Task: estimate the r²SCAN result for Ag2 Ca3 In9 (space group Immm).
Answer: (ρλ)_max (worst transport axis) 50.8 ×10⁻¹⁶ Ω m²